First-principles data

We ran r²SCAN on LuNi<sub>4</sub>P<sub>2</sub> [#136] and found that its ρλ along the worst axis is 20.2 ×10⁻¹⁶ Ω m².
We ran r²SCAN on Ti<sub>4</sub>C<sub>3</sub>N [#166] and found that its ρλ along the worst axis is 26.8 ×10⁻¹⁶ Ω m².
When U<sub>4</sub>C<sub>2</sub>N [#166] is calculated with r²SCAN, the ρλ along the worst axis is 21.0 ×10⁻¹⁶ Ω m².
We ran r²SCAN on In2GaF8 [C2/m] and found that its ρλ along the worst axis is 70.6 ×10⁻¹⁶ Ω m².
We ran r²SCAN on Hf<sub>4</sub>C<sub>2</sub>SbTe [#187] and found that its ρλ along the worst axis is 50.0 ×10⁻¹⁶ Ω m².
When Ni2Pd5 [C2/c] is calculated with r²SCAN, the ρλ along the worst axis is 14.4 ×10⁻¹⁶ Ω m² and the transport spin polarization P<sub>t</sub> is 62 %.
When MgHfCo2 [P4/mmm] is calculated with r²SCAN, the ρλ along the worst axis is 45.1 ×10⁻¹⁶ Ω m².
When Au<sub>14</sub>ZnIn [#123] is calculated with r²SCAN, the ρλ along the worst axis is 10.9 ×10⁻¹⁶ Ω m².